Task: estimate the r2SCAN+DMFT at 600 K with a fixed double counting result for Zn4Fe5 in I4/mmm, #139.
Answer: relative change in resistivity for a tenfold reduction in the assumed scattering rate 4 %, paramagnetic PF (DMFT, 600 K) 0.2 μW/(cm K²) and electronic thermal conductivity κ_e in the paramagnetic state at 600 K from DMFT 11.2 W/(m K)